DFT results

Task: estimate the DFT-r2SCAN result for ScTiW2C3 (Cm, #8).
Answer: R at λ = 450 nm 47 %, R at λ = 550 nm 50 %, R at λ = 633 nm 49 % and R at λ = 650 nm 48 %

Q: What does DFT-r2SCAN give for Ti3TaAl2C2 (P3m1)?
A: The ΔH_f is -0.80 eV/atom.

Q: What does DFT-r2SCAN give for Ti4Mo3Ni (Pmmm)?
A: The mean Ti Bader volume is 10.4 Å^3, the mean Mo Bader volume is 20.6 Å^3 and the mean Ni Bader volume is 17.6 Å^3.

Task: estimate the HSEsol result for Zr2Nb2CN (P2/m, #10) (on the lattice of Zr2Mo2CN).
Answer: density of states within about 0.2 eV of the Fermi energy 0.317 states/eV per atom

Task: estimate the DFT-r2SCAN result for CoTi6N4 (Cmcm, #63).
Answer: maximum ρλ over the transport axes 24.9 ×10⁻¹⁶ Ω m² and current spin polarisation P 1 %

Q: What does r2SCAN+rVV10 give for BaY2O2 (I4/mmm, #139)?
A: The quadrupole asymmetry parameter for barium is 0.00 and the quadrupole asymmetry parameter for yttrium is 0.00.

Task: estimate the r2SCAN with HSE06 band edges result for O_{i} in Li4SeO5 (C2/c, #15) (in the growth that favours it most).
Answer: defect formation energy of the +2 charge state for E_F at the valence band edge 1.03 eV, defect formation energy of the +1 charge state for E_F at the valence band edge 1.37 eV, defect formation energy of the 0 charge state for E_F at the valence band edge 2.87 eV, defect formation energy of the -1 charge state for E_F at the valence band edge 5.79 eV and defect formation energy of the -2 charge state for E_F at the valence band edge 8.78 eV

Q: What does r2SCAN+U give for CeInSn2Br8 (P2/m, #10)?
A: The average QTAIM charge of Ce is 1.99 e, the average QTAIM charge of In is 0.76 e, the average QTAIM charge of Sn is 1.23 e and the average QTAIM charge of Br is -0.65 e.

Q: What does r2SCAN+U+rVV10 give for KVCl5 (Imm2, #44)?
A: The ΔH_f is -1.47 eV/atom.

Experiment gives unstrained Mn3Ge (D0_22, I4/mmm) a magnetic anisotropy constant of 0.91 MJ/m³ (298 K). Experiment gives unstrained Mn3Ge (hexagonal, P63/mmc) an ordered moment of 2 μB (for Mn, neutron diffraction).
Q: What does DFT-PBEsol give for Mn3Ge (Pm-3m, #221) (+1.5% uniaxial strain along [001])?
A: The density of states within about 0.2 eV of the Fermi energy is 1.122 states/eV per atom, the mean carrier speed at the Fermi energy is 1.877 10⁵ m/s, the spin polarisation of the electronic states near the Fermi level is 60.50 %, the highest spin magnetic moment among all atomic sites is 1.691 μ_B, the magnetocrystalline anisotropy energy E_MCA (positive favors an easy axis) is -0.029 meV per atom and the uniaxial magnetocrystalline anisotropy constant K_u (positive for easy axis) is -0.403 MJ/m³.

Task: estimate the r2SCAN+rVV10 result for amorphous Ge26Te74 (remark: a learned potential made the glass).
Answer: mass per unit volume 5.41 g/cm^3

Q: What does r2SCAN+U give for Rb2NaNpO4 (P2/m)?
A: The energy above the convex hull is 0.0 meV per atom and the theoretical density is 5.98 g/cm^3.